At the r²SCAN+rVV10 level, La(111) on Ti-ended Ti3AlC2(0001) (312 MAX structure) shows a work of separation W_sep of 2.74 J m⁻², a work of adhesion (limited to the metal's work of cohesion) of 1.70 J m⁻², a Young's contact angle of 0 ° and an interlayer distance at the interface of 2.95 Å.
According to r²SCAN+rVV10, the GeSe (100) [Pnma]/ZrCl2 (0001) [R3m] interface has a work of separation W_sep of 0.30 J m⁻², a shortest interatomic distance across the interface of 3.47 Å and an interface dipole potential step ΔV of 0.18 eV.
At the r²SCAN+rVV10 level, the Pt (100) [Fm-3m]/Cu2CdSiTe4 (001) [I-42m] interface (remark: this method failed a lab check: work of separation) shows a work of separation W_sep of 2.28 J m⁻².
At the r²SCAN+rVV10 level, the CdTe (100) [F-43m]/La3TaO7 (001) [Cmcm] interface, fit 2 shows a work of separation W_sep of 0.706 J m⁻², a shortest interatomic distance across the interface of 2.22 Å and an interface dipole potential step ΔV of 2.00 eV.
At the r²SCAN+rVV10 level, the V5Si3 (100) [I4/mcm]/MoC (10-10) [P-6m2] interface shows a work of separation W_sep of 5.37 J m⁻², a shortest interatomic distance across the interface of 1.95 Å and a contact potential difference of -1.57 eV.
According to r²SCAN+rVV10, the TiN (100) [Fm-3m]/BN (0001) [P63/mmc] interface (remark: this method failed a lab check: work of separation) has a work of separation W_sep of 0.47 J m⁻².
According to r²SCAN+rVV10, the ZrO2 (100) [P42/nmc]/ScAuSn (110) [F-43m] interface has a work of separation W_sep of 1.87 J m⁻², a shortest interatomic distance across the interface of 2.09 Å and an interface dipole potential step ΔV of -2.11 eV.
At the r²SCAN+rVV10 level, a Ta (110) coating on ZrO2 (−111) (baddeleyite type) (remark: this method failed a lab check: a work of adhesion's change between two substrates) shows a work of separation W_sep of 2.12 J m⁻², a work of adhesion (limited to the metal's work of cohesion) of 2.12 J m⁻² and a Young's contact angle of 105 °.
According to r²SCAN+rVV10, the ZrO2 (110) [Fm-3m]/HfZrO4 (001) [P-1] [baddeleyite (001)] interface has a work of separation W_sep of 2.03 J m⁻², a shortest interatomic distance across the interface of 1.94 Å and an interface dipole potential step ΔV of -1.34 eV.
At the r²SCAN+rVV10 level, the MgB2 (10-10) [P6/mmm]/InGaAs2 (112) [P-4m2] [zincblende (110)] interface (remark: this method failed a lab check: work of separation) shows a work of separation W_sep of 1.70 J m⁻².
According to r²SCAN+rVV10, the InVO4 (011) [Cmcm]/RbDyO2 (0001) [R-3m] interface has a work of separation W_sep of 0.41 J m⁻², a shortest interatomic distance across the interface of 2.85 Å and an interface dipole potential step ΔV of 4.01 eV.
At the r²SCAN+rVV10 level, the Mn2Au (001) [I4/mmm]/NiGe (001) [Pnma] interface shows a work of separation W_sep of 2.89 J m⁻², a shortest interatomic distance across the interface of 2.36 Å and a contact potential difference of -0.629 eV.
According to r²SCAN+rVV10, the CdSnP2 (110) [I-42d]/MoS2 (0001) [P63/mmc] interface has a work of separation W_sep of 0.26 J m⁻², a shortest interatomic distance across the interface of 3.13 Å and an interface dipole potential step ΔV of -0.07 eV.
At the r²SCAN+rVV10 level, F-43m InAs(110) on Fm-3m PbS(100), fit 2 shows a work of separation W_sep of 0.559 J m⁻², a shortest interatomic distance across the interface of 2.61 Å and an interface dipole potential step ΔV of 0.910 eV.
At the r²SCAN+rVV10 level, the PdCoO2 (01-12) [R-3m]/Y2SiO5 (10-1) [C2/c] interface (remark: this method failed a lab check: work of separation) shows a work of separation W_sep of 1.35 J m⁻².
At the r²SCAN+rVV10 level, Pa-3 SrN2O6(100) on Fm-3m KF(100) shows a work of separation W_sep of 0.176 J m⁻², a shortest interatomic distance across the interface of 3.01 Å and an interface dipole potential step ΔV of 0.0820 eV.
At the r²SCAN+rVV10 level, I41/amd ScVO4(100) on R-3c In5Cl9(10-11) shows a work of separation W_sep of 0.296 J m⁻², a shortest interatomic distance across the interface of 2.14 Å and an interface dipole potential step ΔV of -0.589 eV.
At the r²SCAN+rVV10 level, the GeO2 (110) [P42/mnm]/AgCoO2 (10-10) [P63/mmc] interface shows a work of separation W_sep of 0.48 J m⁻², a shortest interatomic distance across the interface of 2.54 Å and an interface dipole potential step ΔV of 0.47 eV.
According to r²SCAN+rVV10, a Zn (0001) coating on cubic perovskite-type SrVO3 (110) has a work of separation W_sep of 0.63 J m⁻², a work of adhesion (limited to the metal's work of cohesion) of 0.63 J m⁻², a Young's contact angle of 84 ° and an interlayer distance at the interface of 2.35 Å.
At the r²SCAN+rVV10 level, the SrAg5 (0001) [P6/mmm]/Au (111) [Fm-3m] interface shows a work of separation W_sep of 2.31 J m⁻², a shortest interatomic distance across the interface of 2.82 Å and a contact potential difference of -1.53 eV.
According to r²SCAN+rVV10, the K2S (110) [Fm-3m]/MgO (100) [Fm-3m] interface has a work of separation W_sep of 0.36 J m⁻², a shortest interatomic distance across the interface of 2.74 Å and an interface dipole potential step ΔV of -0.49 eV.
At the r²SCAN+rVV10 level, the TiSi2 (010) [Fddd]/Cu2GeTe3 (010) [Imm2] interface shows a work of separation W_sep of 1.49 J m⁻², a shortest interatomic distance across the interface of 2.25 Å and a contact potential difference of -0.262 eV.
According to r²SCAN+rVV10, the LiGa (111) [Fd-3m]/Ag2BaSnSe4 (100) [I222] interface (remark: this method failed a lab check: work of separation) has a work of separation W_sep of 1.07 J m⁻².
According to r²SCAN+rVV10, Fm-3m SrS(100) on Pm-3m BaSnO3(100), fit 2 has a work of separation W_sep of 0.762 J m⁻², a shortest interatomic distance across the interface of 2.56 Å and an interface dipole potential step ΔV of -0.290 eV.
At the r²SCAN+rVV10 level, the CaO (100) [Fm-3m]/Al4C3 (0001) [R-3m] interface shows a work of separation W_sep of 0.760 J m⁻², a shortest interatomic distance across the interface of 1.96 Å and an interface dipole potential step ΔV of -1.37 eV.
According to r²SCAN+rVV10, Immm CsO(011) on Pm-3m CsPbF3(100) has a work of separation W_sep of 0.361 J m⁻², a shortest interatomic distance across the interface of 2.64 Å and an interface dipole potential step ΔV of -1.19 eV.
According to r²SCAN+rVV10, an Ir (001) coating on B-type pentoxide-type Ta2O5 (111) (remark: this method failed a lab check: a work of adhesion's change between two substrates) has a work of separation W_sep of 1.27 J m⁻², a work of adhesion (limited to the metal's work of cohesion) of 1.27 J m⁻² and a Young's contact angle of 130 °.
At the r²SCAN+rVV10 level, the Y4C5 (010) [Pbam]/ZrSe3 (001) [P21/m] interface (remark: this method failed a lab check: work of separation) shows a work of separation W_sep of 1.90 J m⁻².
According to r²SCAN+rVV10, the AgTcO4 (001) [I41/a]/Si (100) [Fd-3m] interface has a work of separation W_sep of 2.57 J m⁻², a shortest interatomic distance across the interface of 1.62 Å and an interface dipole potential step ΔV of 0.743 eV.
At the r²SCAN+rVV10 level, the NiB (010) [Cmcm]/PbSe (100) [Fm-3m] interface (remark: this method failed a lab check: work of separation) shows a work of separation W_sep of 0.90 J m⁻².
At the r²SCAN+rVV10 level, the Ba2PbO4 (001) [I4/mmm]/Ba2ZrO4 (001) [I4/mmm] interface shows a work of separation W_sep of 1.50 J m⁻², a shortest interatomic distance across the interface of 2.57 Å and an interface dipole potential step ΔV of 0.0686 eV.
According to r²SCAN+rVV10, the Mg (0001) [P63/mmc]/Ti2GaN (0001) [P63/mmc] interface has a work of separation W_sep of 2.65 J m⁻², a shortest interatomic distance across the interface of 2.78 Å and a contact potential difference of -1.01 eV.